Calculated properties

1. La2Au3Al4Ge in P-4m2: PET-OMat-S (machine-learned potential) E_form -0.75 eV per atom
2. FeTi₄(PO₄)₆ in No. 2: r2SCAN+U E_form -2.76 eV per atom